DFT results

As3C3Mo4Zr2 (space group C2/c) / r2SCAN / ρλ along the worst axis: 29.3 ×10⁻¹⁶ Ω m²
ordered W0.375Mo0.625 (space group Fmmm) / BEEF-vdW / enthalpy of formation: 0.00 eV per atom
NiP3 (space group Im-3) / r2SCAN / median phonon energy weighted by contribution to the resistivity at 77 K: 24 meV
Fe3O6PoSr2 (space group Fmm2) / r2SCAN / ρ: 4.57 g/cm3 / energy relative to competing phases: 43 meV per atom / atomisation energy per atom: 5.06 eV per atom